Computed values

* YScN2 in P4/mmm: PBEsol cell volume V 51.31 Å³, number of atoms in the cell 4
* Sr4Cl7F in P-43m: PET-OMAD-S (machine-learned potential) cell volume V 313.7 Å³, number of atoms in the cell 12